Simulation summary

Rb3Tl3ZnCl8 in R-3m was studied in r²SCAN+rVV10, where its mean energy of the filled zinc 3d states measured from the valence band edge equals -5.13 eV, its electron occupation of the 3p subshell per chlorine atom equals 5.6 and its mean energy of the filled chlorine 3p states measured from the valence band edge equals -1.56 eV.

Within r²SCAN+rVV10, Ac6 As1 P5 in C2/m is found to have a mean energy of the filled arsenic 4p states measured from the valence band edge of -1.20 eV, an electron occupation of the 3p subshell per phosphorus atom of 3.9 and a mean energy of the filled phosphorus 3p states measured from the valence band edge of -1.28 eV.